1. Nb<sub>2</sub>WMo (Fm-3m, No. 225): PBEsol conventional cell volume 262.1 Å³, number of formula units Z 4
2. Zn<sub>2</sub>SnSiAs<sub>3</sub>P (P1, No. 1): HSE06 conventional cell volume 182.7 Å³, number of formula units Z 1, volume per atom 22.84 Å³
3. Ti<sub>2</sub>MoWGe<sub>4</sub>Si<sub>4</sub> (C222, No. 21): vdW-DF3-opt2 conventional cell volume 350.0 Å³, number of formula units Z 2, volume per atom 14.58 Å³
4. Pd8As (Cmmm): r2SCAN conventional cell volume (Z = 2) 278.3 Å³, volume per atom 15.46 Å³
5. spinel iron diindium tetrasulfide: PBE conventional cell volume (Z = 8) 1213 Å³
6. MgGe2S2Se (Immm): PBEsol conventional cell volume (12 atoms) 234.7 Å³, volume per atom 19.56 Å³
7. TbY<sub>3</sub>Co<sub>4</sub>Si<sub>4</sub> (P4mm, No. 99): PBE conventional cell volume 210.5 Å³, number of atoms in the cell 12, volume per atom 17.54 Å³
8. Zr<sub>4</sub>TiGa (P4/mmm, No. 123): r2SCAN conventional cell volume (Z = 1) 125.2 Å³
9. Pt3SnO8 (P2/m): HSE06 conventional cell volume (Z = 1) 131.6 Å³, volume per atom 10.97 Å³
10. W<sub>4</sub>Se<sub>7</sub>S (Cm, No. 8): r2SCAN+D3(BJ) conventional cell volume 485.4 Å³, number of atoms in the cell 24, volume per atom 20.23 Å³
11. Am5Tc2O12 (C2/m): r2SCAN conventional cell volume 530.5 Å³, number of formula units Z 2, volume per atom 13.96 Å³
12. molybdenum boron carbide (Cmcm, No. 63): BLYP conventional cell volume (Z = 4) 173.3 Å³, volume per atom 10.83 Å³